First-principles data

Within PET-MAD-S 1.6 (machine-learned potential), Sr₄P₂ClI (space group R3̄m) is found to have a unit cell volume (hexagonal axes) of 776.8 Å³ and a number of formula units Z of 3.

ZnNiSb₂ (space group P3̄m1) was studied in vdW-DF-C09, where its conventional cell volume equals 78.80 Å³, its number of atoms in the cell equals 4 and its volume per atom equals 19.70 Å³.

In₂GaAsBi₂ (space group Imm2) was studied in r2SCAN, where its unit cell volume equals 392.3 Å³, its number of atoms in the cell equals 12 and its volume per atom equals 32.69 Å³.

A15 V₃Ge was studied in r2SCAN+D3(BJ), where its unit-cell volume (8 atoms) equals 104.2 Å³.

Within optB86b-vdW, MnAl₂B₂ (space group P4/mbm) is found to have a volume of the conventional unit cell (10 atoms) of 97.68 Å³ and a volume per atom of 9.768 Å³.

Within r2SCAN, Sn(BF₄)F (space group P1̄) is found to have a unit cell volume (Z = 2) of 196.0 Å³ and a volume per atom of 14.00 Å³.

Within BLYP, MgHgTe₂ (space group Pmn2₁) is found to have a unit cell volume (8 atoms) of 303.5 Å³.

Within LDA, CdI2-type tin(IV) selenide is found to have a unit cell volume of 73.38 Å³ and a number of formula units Z of 1.

pyrite-type NiS2 (space group Pa-3) was studied in r2SCAN, where its cell volume equals 184.7 Å³ and its number of formula units Z equals 4.

Sr₂PbZr₃O₉ (space group Pnma) was studied in r2SCAN, where its cell volume V equals 843.6 Å³, its number of formula units Z equals 4 and its volume per atom equals 14.06 Å³.

ScInPbBr6 (space group P312) was studied in SevenNet-l3i5 (machine-learned potential), where its cell volume equals 345.2 Å³ and its number of formula units Z equals 1.

Within r2SCANh, Ba2Ta15O32 (space group R-3) is found to have a volume of the conventional unit cell (hexagonal axes, 147 atoms) of 1867 Å³ and a volume per atom of 12.70 Å³.